Computed values

r²SCAN predicts that Zr3NbZn2 (space group P4/mmm, No. 123) has an energy above the hull (EAH) of 44 meV atom⁻¹, an E_coh of 4.58 eV atom⁻¹, a DOS(E_F) of 0.88 per eV per atom, a bare electronic specific heat coefficient γ of 12.48 mJ/(mol K²) and a calculated density of 7.20 g/cc.

r²SCAN predicts that Ag3Zn5 (space group Cmmm, No. 65) has an energy above the hull (EAH) of 32 meV atom⁻¹, an E_coh of 2.01 eV atom⁻¹, a DOS(E_F) of 0.21 per eV per atom, a bare electronic specific heat coefficient γ of 3.92 mJ/(mol K²) and a calculated density of 8.91 g/cc.

r²SCAN gives La3Rh2Au4 (space group C2/m, No. 12) an energy above the hull (EAH) of 94 meV atom⁻¹, an E_coh of 4.78 eV atom⁻¹, a DOS(E_F) of 0.47 per eV per atom, a bare electronic specific heat coefficient γ of 9.99 mJ/(mol K²), a calculated density of 11.2 g/cc and a ΔE_f with SOC of -0.745 eV atom⁻¹.

r²SCAN gives Sc11Pd4Zn9 (space group Cmmm, No. 65) an energy above the hull (EAH) of 19 meV atom⁻¹, an E_coh of 3.64 eV atom⁻¹, a DOS(E_F) of 0.64 per eV per atom, a bare electronic specific heat coefficient γ of 36.2 mJ/(mol K²) and a calculated density of 5.72 g/cc.